compound  space group  method  volume of the conventional unit cell (Z = 1) [Å³]  volume per atom [Å³]
KGaSnSe4  P2  r²SCAN  219.5  31.36